Simulation summary

DFT-r2SCAN run on ScNiPt6 (Fm-3m) (remark: the magnetic order is undecided) finished: largest atomic moment = 1.14 μB, magnetisation = 0.19 T, size of the spin polarisation at Fermi level = 9 %, lead of parallel spins over the best other order = 0.0 meV per magnetic atom
DFT-r2SCAN run on Sn0.619Ge0.381O2 (P42/mnm), random alloy finished: mixing energy = 39.8 meV/atom, interaction parameter = 0.506 eV per shared site, density = 6.70 g/cm³, volume above Vegard's law = 0.3 %
DD-RSH-CAM run on CsCuF6 (R-3, No. 148), (10-10)-plane biaxial strain: +0.5% finished: calculated smallest direct gap = 6.187 eV
DFT-r2SCAN run on CrVO4-type InPO4 finished: density = 4.78 g/cm³, energy above competing phases = -60 meV/atom, cohesive energy = 5.11 eV/atom [experiment: density 4.9 g/cm³]